At the DFT-HSE06 level, NdAgPb (P6₃mc) shows a undoped Seebeck coefficient with scattering by density of states (300 K) of 22 μV/K, a undoped Seebeck coefficient with scattering by density of states (600 K) of 53 μV/K and a undoped Seebeck coefficient with scattering by density of states (900 K) of 54 μV/K.